Simulation summary

With r2SCAN, we obtain for CaZrO (space group R3m) a unit cell volume (hexagonal axes, Z = 24) of 1240 Å³.

With rigid-ion Morse (force field), we obtain for BaSr2Ca2O5 (space group C2/m) a cell volume V of 324.9 Å³ and a number of atoms in the cell of 20.

With r2SCAN, we obtain for SrTcTeO6 (space group P312) a unit cell volume of 128.5 Å³ and a number of atoms in the cell of 9.

With r2SCAN, we obtain for Li3Sc(BO3)2 (space group P-3, no. 147) a unit cell volume of 113.4 Å³, a number of formula units Z of 1 and a volume per atom of 9.450 Å³.

With PET-MAD-S 1.6 (machine-learned potential), we obtain for Mo2RhCo (space group Pmmm, no. 47) a conventional cell volume (Z = 1) of 54.74 Å³.

Calculations on Sn7SSe5Te (space group R3m, no. 160) with PBEsol yield a volume of the unit cell (hexagonal axes, 42 atoms) of 1114 Å³.

With r2SCAN+SOC, we obtain for ScTaC2 (space group R-3m, no. 166) a unit cell volume (hexagonal axes, Z = 3) of 140.2 Å³ and a volume per atom of 11.68 Å³.

Calculations on Ba3Sb2P (space group P-62m) with MACE-MPA-0 (machine-learned potential) yield a volume of the unit cell (12 atoms) of 479.2 Å³.

Calculations on Y2SH4 (space group R-3m, no. 166) with LDA yield a unit-cell volume (hexagonal axes) of 235.1 Å³, a number of atoms in the cell of 21 and a volume per atom of 11.20 Å³.

With B3LYP, we obtain for Mg31PdGe16 (space group I-43m, no. 217) a volume of the conventional unit cell (Z = 2) of 2098 Å³.

With r2SCAN, we obtain for Zr6SiB11 (space group P-62m, no. 189) a volume of the unit cell (18 atoms) of 193.9 Å³.

Calculations on Ta2NbMo5 (space group I4/mmm) with r2SCAN yield a unit-cell volume (Z = 2) of 262.2 Å³ and a volume per atom of 16.39 Å³.

Calculations on GaP with HSE06 yield a volume of the conventional unit cell (Z = 4) of 163.4 Å³ and a volume per atom of 20.43 Å³.

With PET-OMAD-S (machine-learned potential), we obtain for L12 LaPd3 (space group Pm-3m, no. 221) a volume of the unit cell of 70.39 Å³, a number of atoms in the cell of 4 and a volume per atom of 17.60 Å³.

With PBEsol, we obtain for In3GaP2Bi2 (space group Amm2, no. 38) a unit cell volume of 475.8 Å³ and a number of atoms in the cell of 16.

With r2SCAN, we obtain for CdCN2 (space group R-3m) a cell volume V (hexagonal axes, 12 atoms) of 159.7 Å³.